First-principles data

crystal	symmetry	functional	remark	net moment m per formula unit [μ_B]
LaMn2AlGaC	P4mm	r2SCAN	another spin order may be lower	5.27